At the DFT (r2SCAN) level, SnMn2F6 (P-31m) shows a conventional cell volume of 134.6 Å³, a number of atoms in the cell of 9 and a volume per atom of 14.95 Å³. According to DFT (r2SCAN), Sc2InS (R-3m) has a volume of the conventional unit cell (hexagonal axes, Z = 3) of 250.9 Å³ and a volume per atom of 20.91 Å³. According to DFT (r2SCAN), SrMg8Pd4 (I4/mmm) has a unit cell volume (26 atoms) of 510.6 Å³ and a volume per atom of 19.64 Å³. At the MACE-MPA-0 (machine-learned potential) level, TaRu$_3$O$_8$ (Cmmm) shows a unit cell volume of 269.3 Å³ and a number of formula units Z of 2. At the DFT (r2SCAN) level, DyNiOsSi2 (P4/nmm) shows a cell volume V of 157.6 Å³ and a number of atoms in the cell of 10. According to DFT (PBEsol), Ti$_4$InP$_3$ (P6$_3$/mmc) has a unit cell volume of 261.7 Å³ and a number of atoms in the cell of 16. According to DFT (r2SCAN), Na2AcNiAl21O35 (P-1) has a unit cell volume of 613.8 Å³ and a number of formula units Z of 1. According to DFT (PBEsol), MgCd2S3 (P3m1) has a cell volume V (Z = 1) of 144.2 Å³. At the DFT (PBE) level, NiAs-type NiTe (P6$_3$/mmc) shows a conventional cell volume of 75.98 Å³ and a number of atoms in the cell of 4. At the DFT (LDA) level, In$_3$GaSbP$_3$ (R3m) shows a unit cell volume (hexagonal axes) of 610.8 Å³, a number of atoms in the cell of 24 and a volume per atom of 25.45 Å³. At the DFT (PBEsol) level, SrLa$_3$LiMg (I4/mmm) shows a cell volume V (24 atoms) of 805.0 Å³. According to MACE-MPA-0 (machine-learned potential), B$_6$NP$_2$As$_3$ (P3m1) has a cell volume V of 145.0 Å³ and a number of formula units Z of 1. At the DFT (PBEsol) level, HfZrO (P2/m) shows a unit-cell volume (Z = 2) of 91.93 Å³. According to SCAN+rVV10, Ba$_2$AlNbO$_6$ (Fm-3m) has a cell volume V (40 atoms) of 502.2 Å³ and a volume per atom of 12.55 Å³. At the DFT (r2SCAN) level, Zr$_5$NbN$_5$H$_2$ (R3m) shows a unit-cell volume (hexagonal axes) of 433.7 Å³ and a number of atoms in the cell of 39. According to DFT (LDA), SnSi (Cmc2$_1$) has a unit-cell volume (8 atoms) of 206.8 Å³ and a volume per atom of 25.86 Å³. At the vdW-DF-cx level, Ir$_3$Zn (Cmmm) shows a unit cell volume of 111.9 Å³ and a number of formula units Z of 2. According to MACE-MPA-0 (machine-learned potential), Pb$_2$SeTe (P-4m2) has a volume of the conventional unit cell of 177.6 Å³ and a number of formula units Z of 1. At the DFT (r2SCAN) level, BaZn2Si (Pmmn) shows a cell volume V of 178.5 Å³ and a number of formula units Z of 2. According to PET-OMAD-S (machine-learned potential), RuPtAgTi (F-43m) has a volume of the unit cell of 239.5 Å³, a number of formula units Z of 4 and a volume per atom of 14.97 Å³. At the r2SCAN+rVV10 level, C$_{13}$H$_{16}$O$_4$ (P-1) shows a volume of the conventional unit cell of 563.0 Å³ and a number of formula units Z of 2. At the PET-OMat-S (machine-learned potential) level, GeC (Cm) shows a unit-cell volume (12 atoms) of 173.6 Å³. At the DFT (PBEsol) level, SmLa (P4/mmm) shows a conventional cell volume (2 atoms) of 66.28 Å³. According to SevenNet-l3i5 (machine-learned potential), BeHg$_4$Te$_5$ (I-4) has a unit cell volume of 672.7 Å³ and a number of atoms in the cell of 20. At the r2SCAN+rVV10 level, NbSe$_2$ICl (P-1) shows a volume of the unit cell of 267.6 Å³ and a number of formula units Z of 2. At the DFT (r2SCAN) level, Zr$_3$P$_2$Te (P6$_3$/mmc) shows a cell volume (Z = 2) of 245.4 Å³ and a volume per atom of 20.45 Å³. According to DFT (PBEsol), Y$_2$ScCS$_2$ (P6$_3$/mmc) has a volume of the unit cell of 216.0 Å³ and a number of formula units Z of 2. At the r2SCAN+U level, CaNiTc2O6 (R3) shows a volume of the conventional unit cell (hexagonal axes, Z = 3) of 336.6 Å³ and a volume per atom of 11.22 Å³. At the r2SCANh level, Tl$_2$MnSnS$_4$ (I-42m) shows a conventional cell volume (16 atoms) of 408.2 Å³ and a volume per atom of 25.51 Å³. According to HSE12+SOC, MoPt2Zn (P4/mmm) has a unit cell volume (Z = 1) of 58.20 Å³ and a volume per atom of 14.55 Å³. At the r2SCAN+rVV10 level, ZnWSe$_4$ (C2/c) shows a volume of the conventional unit cell of 598.5 Å³, a number of formula units Z of 4 and a volume per atom of 24.94 Å³. According to revTPSS, Nb6BiTe (Pm-3) has a cell volume V of 147.0 Å³, a number of formula units Z of 1 and a volume per atom of 18.37 Å³.